DFT results

We ran DFT (r2SCAN) on Mg3TiTa3N8 [R-3m] and found that its reflectivity for light of wavelength 450 nm is 35 %, its reflectivity for light of wavelength 550 nm is 29 %, its reflectivity for light of wavelength 633 nm is 23 % and its reflectivity for light of wavelength 650 nm is 22 %.

We ran DFT (r2SCAN) on cubic W3Al [Pm-3n] and found that its reflectivity for light of wavelength 450 nm is 56 %, its reflectivity for light of wavelength 550 nm is 57 %, its reflectivity for light of wavelength 633 nm is 54 % and its reflectivity for light of wavelength 650 nm is 55 %.

When tetragonal Li3Ba2HgSb4 [P-4m2] is calculated with r²SCAN+rVV10, the reflectivity for light of wavelength 450 nm is 44 %, the reflectivity for light of wavelength 550 nm is 35 %, the reflectivity for light of wavelength 633 nm is 33 % and the reflectivity for light of wavelength 650 nm is 32 %.

We ran DFT (r2SCAN) on orthorhombic Ba8Au3In2 [Cmmm] and found that its reflectivity for light of wavelength 450 nm is 34 %, its reflectivity for light of wavelength 550 nm is 36 %, its reflectivity for light of wavelength 633 nm is 41 % and its reflectivity for light of wavelength 650 nm is 46 %.

When ZrRuIr2 [P4/mmm] is calculated with DFT (r2SCAN), the reflectivity for light of wavelength 450 nm is 51 %, the reflectivity for light of wavelength 550 nm is 55 %, the reflectivity for light of wavelength 633 nm is 62 % and the reflectivity for light of wavelength 650 nm is 62 %.

When Y2Ir4ZnSn3 [P-4m2] is calculated with DFT (r2SCAN), the reflectivity for light of wavelength 450 nm is 48 %, the reflectivity for light of wavelength 550 nm is 51 %, the reflectivity for light of wavelength 633 nm is 51 % and the reflectivity for light of wavelength 650 nm is 51 %.

We ran DFT (r2SCAN) on tetragonal NiGa2 [I4/mmm] and found that its reflectivity for light of wavelength 450 nm is 49 %, its reflectivity for light of wavelength 550 nm is 52 %, its reflectivity for light of wavelength 633 nm is 53 % and its reflectivity for light of wavelength 650 nm is 53 %.

We ran DFT (r2SCAN) on Mg3Pd2In2 [R-3m] and found that its reflectivity for light of wavelength 450 nm is 58 %, its reflectivity for light of wavelength 550 nm is 61 %, its reflectivity for light of wavelength 633 nm is 57 % and its reflectivity for light of wavelength 650 nm is 57 %.

When tetragonal LaIn2Sn [P4/mmm] is calculated with DFT (r2SCAN), the reflectivity for light of wavelength 450 nm is 62 %, the reflectivity for light of wavelength 550 nm is 72 %, the reflectivity for light of wavelength 633 nm is 73 % and the reflectivity for light of wavelength 650 nm is 73 %.

We ran DFT (r2SCAN) on CoIrSb2 [P-3m1] and found that its reflectivity for light of wavelength 450 nm is 40 %, its reflectivity for light of wavelength 550 nm is 48 %, its reflectivity for light of wavelength 633 nm is 52 % and its reflectivity for light of wavelength 650 nm is 53 %.

When monoclinic Y4GaPS2 [P2/m] is calculated with DFT (r2SCAN), the reflectivity for light of wavelength 450 nm is 31 %, the reflectivity for light of wavelength 550 nm is 33 %, the reflectivity for light of wavelength 633 nm is 35 % and the reflectivity for light of wavelength 650 nm is 36 %.

When tetragonal Sr2RhPd3As4 [P-4m2] is calculated with DFT (r2SCAN), the reflectivity for light of wavelength 450 nm is 33 %, the reflectivity for light of wavelength 550 nm is 49 %, the reflectivity for light of wavelength 633 nm is 57 % and the reflectivity for light of wavelength 650 nm is 58 %.